Calculated properties

- CsInS2 (I-4m2): PET-OMAD-S (machine-learned potential) unit-cell volume 227.5 Å³, number of formula units Z 2, volume per atom 28.43 Å³
- Sc3S2 (R-3m): r2SCAN meta-GGA volume of the unit cell (hexagonal axes, 15 atoms) 293.6 Å³
- SrGaO (P21/m): r2SCAN meta-GGA unit cell volume (12 atoms) 214.0 Å³, volume per atom 17.83 Å³
- rhombohedral MoS2: PBE+D3(BJ) unit-cell volume (hexagonal axes, Z = 3) 154.5 Å³, volume per atom 17.17 Å³
- YPtGe (Pnma): DFT (PBE) unit-cell volume 236.0 Å³, number of formula units Z 4
- magnesium zinc oxide (Mg3ZnO4) (Pmmm, No. 47): PET-OMAD-S+D3(BJ) (machine-learned potential) unit cell volume 73.92 Å³, number of formula units Z 1
- sodium aluminum lead oxide (NaAlPb2O6) (R3, No. 146): MACE-MPA-0 (machine-learned potential) unit-cell volume (hexagonal axes, 30 atoms) 384.4 Å³, volume per atom 12.81 Å³
- Tm2Ho2HfNi15 (P4/mmm): DFT (PBE) unit cell volume 273.0 Å³, number of formula units Z 1
- mercury zinc sulfide (HgZn3S4) (Cm, No. 8): HSE06 hybrid DFT unit cell volume 342.0 Å³, number of formula units Z 2
- Mg2ZnSSeTe (C2): MACE-MPA-0 (machine-learned potential) unit cell volume 645.1 Å³, number of atoms in the cell 24
- Nb5Pd (P4/mmm): AM05 volume of the conventional unit cell 103.4 Å³, number of formula units Z 1, volume per atom 17.24 Å³
- cesium platinum iridium oxide (Cs2PtIrO4) (Amm2, No. 38): r2SCAN meta-GGA unit-cell volume 398.4 Å³, number of formula units Z 2, volume per atom 24.90 Å³
- HfGeSi2O8 (Imm2, No. 44): DFT (PBEsol) conventional cell volume (Z = 2) 229.0 Å³
- Ta-Al compound Ta3Al2 (P4132, No. 213): r2SCAN meta-GGA cell volume V (Z = 4) 334.6 Å³
- zirconium tungsten ruthenium silicide (Zr3WRu2Si3) (Amm2, No. 38): DFT (PBEsol) unit-cell volume 284.6 Å³, number of formula units Z 2
- indium copper oxide (InCu7O4) (C2/m, No. 12): DFT (PBEsol) unit cell volume 334.6 Å³, number of atoms in the cell 24